CuAl (No. 221)
functional: r2SCAN meta-GGA
magnetic moment: 0.00 μB per formula unit